When HgAlSbTe in R3m is calculated with DFT-HSE06, the theoretical direct band gap is 0.96 eV.